Calculated properties

DFT (r2SCAN) run on NaSr3Bi3WO12 (No. 1) finished: net moment = 0.00 μB/formula unit
DFT (r2SCAN) run on CuTe7Se8O32 (No. 1) (remark: the magnetic order is undecided) finished: net moment = 1.00 μB/formula unit